{"compound": "Ba₃Sc₂TaO₉(10-10)", "space_group": "P-3m1", "system": "terminated by half a layer of O, with BaScO, 2 O and BaTaO beneath", "method": "r²SCAN", "E_vac − EF [eV]": 5.34}
{"compound": "Sc4Ru3Si", "system": "(110) film, about 9 Å thick (on the ordered crystal's own axes), with Ir for the outermost Ru", "method": "GGA-PBEsol", "E_vac − EF [eV]": 4.23}
{"compound": "TmPd2Si", "space_group": "Pnma", "system": "(101) surface", "method": "r²SCAN", "E_vac − EF [eV]": 3.28}
{"compound": "Ca₂ScRh₄As₃(112)", "space_group": "P-4m2", "system": "As-terminated, with Rh beneath", "method": "r²SCAN", "E_vac − EF [eV]": 3.86}